Simulation summary

Calculations on AgCuGa2Te2Se2 (#5) with r2SCAN+rVV10 yield a magnetization M of 0.00 μB per atom. With r2SCAN+rVV10, we obtain for CH8BLiN2O (#15) a modulus of rigidity of 7.3 GPa, a tensile modulus of 18.7 GPa, a Poisson ratio of 0.29, a D_calc of 1.14 g/cc, an incompressibility K of 12.7 GPa and a universal elastic anisotropy index of 1.9. With r2SCAN, we obtain for CaGaGe (#44) an E_f of -0.58 eV per atom. Calculations on Mg7Si2O8(OH)6 phase A with r2SCAN yield a B_0 of 105 GPa. With r2SCAN+rVV10, we obtain for LaCu2Sb2O4S2 (#139) a lanthanum 5d density of states at the Fermi energy per eV per lanthanum atom of 0.016, a lanthanum 4f density of states at the Fermi energy per eV per lanthanum atom of 0.004, a copper 3d density of states at the Fermi energy per eV per copper atom of 0.57, an antimony 5s density of states at the Fermi energy per eV per antimony atom of 0.041, an antimony 5p density of states at the Fermi energy per eV per antimony atom of 0.056 and an oxygen 2p density of states at the Fermi energy per eV per oxygen atom of 0.019. Calculations on InGaAsP (#160) with HSE06+SOC yield an undoped Seebeck coefficient α at room temperature (scattering rate ∝ DOS) of -962 uV/K, an undoped Seebeck coefficient α at 600 K (scattering rate ∝ DOS) of -518 uV/K and an undoped Seebeck coefficient α at 900 K (scattering rate ∝ DOS) of -352 uV/K. With r2SCAN, we obtain for CaHgF4 (#129) (2 + 2 superlattice) a computed bandgap energy of 2.59 eV. Calculations on VSeS (#6) (on the lattice of TaSeS) with PBEsol+DMFT yield a largest paramagnetic-state d-shell local moment at long times of 0.666 μ_B, a largest equal-time local magnetic moment of any d shell of 1.904 μ_B and a quasiparticle mass enhancement factor m*/m_b of 1.660. With r2SCAN, we obtain for V10Mn (#12) a magnetization M of 0.00 μB per atom. Calculations on KSbSTe (#11) with r2SCAN (remark: doubtful: it includes the strain energy of another functional's geometry) yield an E_f of -0.68 eV per atom. With HSE06+BSE, we obtain for AlB3N4 (Cm) (+1.6% uniaxial strain along [100]) a binding energy of the lowest Q = 0 exciton of 0.393 eV, a photon energy of the first optically allowed exciton resonance of 4.019 eV and a n at 589 nm including e–h interaction of 2.268. Calculations on Tl2PdI2Cl4 (#12) with r2SCAN+rVV10 shifted to the HSE06 gap yield a principal refractive index at 589 nm (54° from a) of 1.74, a refractive index at 589 nm at 14° to the c axis of 2.62 and a n_b(589 nm) of 2.62. Calculations on Sr2CuAsP (#59) with r2SCAN+rVV10 yield a N(E_F) of 0.30 per eV per atom. Calculations on K2AlInSb2 (Cm) (1 + 1 superlattice) with r2SCAN yield an electron band mass of 0.20 m_e. With r2SCAN shifted to the HSE06 gap, we obtain for RhGeTe (#4) a principal refractive index at 589 nm (36° from a) of 4.77, a n_b(589 nm) of 4.77 and a refractive index at 589 nm at 11° to the c axis of 4.74. Calculations on Zr(AsO4)F (010) (#12) (terminated by O over ZrAsO2F, from the bulk band edges) with r2SCAN yield a conduction band minimum below the vacuum level of 3.96 eV. With r2SCAN, we obtain for Y3Pd2Si4 (#12) an unscreened free-electron (Drude) plasma energy of 3.39 eV, a lowest bare plasma energy over all polarisations of 2.38 eV, a lowest plasmon frequency of 15.29 eV, a localised surface plasmon Q factor (−ε_1/ε_2) for 633 nm light of 0.17, a total solar absorptance of an opaque surface of 47 % and a visible light transmittance of a 10 nm film of 39 %. With r2SCAN, we obtain for HfZr2Rh2CuAl3 (Amm2) (remark: metallic, and in good metals electrons carry most of the heat) a bulk/shear modulus ratio of 2.16, a longitudinal wave velocity of 5.65 km s⁻¹, a shear-wave speed c_s of 3.02 km s⁻¹, an average elastic wave velocity v_m of 3.37 km s⁻¹, a Debye temperature θ_D of 392 K and a minimum phonon thermal conductivity of 0.99 W m-1 K-1. Calculations on LiAgGaBr5 (#15) with r2SCAN+rVV10 yield a valence-band density-of-states effective mass of 6.0 m_e, an effective density of states at the valence band edge at room temperature of 3.7e+20 cm^-3 and an energy offset between the first and second valence bands of 0.00 eV. With r2SCAN+rVV10, we obtain for BaMg2ZnSe4 (#63) an electron effective mass along a of 0.34 m_e, an electron m* (∥ c) of 0.84 m_e and a conduction-band effective mass along b of 0.98 m_e. Calculations on Ba3SnP3 (100) (#14) (terminated by half a plane of Ba over P, from the bulk band edges) with r2SCAN+rVV10 yield a conduction band minimum below the vacuum level of 1.14 eV. With r2SCAN, we obtain for NbAsO4 (Pnna) an As quadrupolar coupling magnitude of 205 MHz and a frequency of the uppermost As NQR line of 113 MHz. With mBEEF, we obtain for the (100) surface of Mg2AgGaSe4 (I-42m) (6.0 Å film) a conduction band minimum below the vacuum level of 4.43 eV. Calculations on FePS3 (#12) with B3LYP (remark: it relaxed far from the starting structure) yield an E_f of -0.50 eV per atom. Calculations on Al4SbAs3 (P21) with r2SCAN yield a D_calc of 4.184 g/cc, an average nearest-neighbour interatomic distance of 2.459 Å, a cell parameter a of 7.119 Å, a unit cell dimension b of 7.117 Å, a unit cell dimension c of 7.120 Å and a lattice angle β of the conventional cell of 90.09 deg. Calculations on MgGaN (#129) (at 300 K) with r2SCAN yield a median mean free path of heat-carrying phonons of 16 nm, a median group velocity of heat-carrying phonons of 3.2 km s⁻¹ and a τ_median of heat-conducting phonons of 4.7 ps. With r2SCAN, we obtain for Ti3Rh4Zn (#166) a mean Ti Bader volume of 9.2 Å³, a mean Rh Bader volume of 18.9 Å³ and a mean Zn Bader volume of 11.9 Å³. Calculations on AgHg2AlTe4 (I-42m) with r2SCAN+rVV10 yield an E_hull of 2 meV atom⁻¹, a cohesive energy E_c of 2.58 eV per atom, a D_calc of 6.70 g/cc and a ΔH_f (incl. SOC) of -0.281 eV per atom. With r2SCAN, we obtain for Zr2IrP (#11) a C11 of 298 GPa, a C12 of 141 GPa, a C13 of 114 GPa, a C22 of 234 GPa, a C23 of 123 GPa and a C33 of 227 GPa. With r2SCAN+rVV10, we obtain for TlAgPuTe3 (Cmcm) a number of electrons in occupied 6s states per Tl atom of 1.9, a Tl 6s-band center vs. VBM (occupied states) of -4.63 eV, a number of electrons in occupied 6p states per Tl atom of 1.1, a number of electrons in occupied 4d states per Ag atom of 9.8, an Ag 4d-band center vs. VBM (occupied states) of -4.13 eV and a number of electrons in occupied 6d states per Pu atom of 2.5. Calculations on Bi3SbS6 (#11) with r2SCAN+D4 yield an E_f of -0.40 eV per atom. Calculations on Cs2SnTe3 (Cmce) with r2SCAN+rVV10 yield an E_f of -0.88 eV per atom.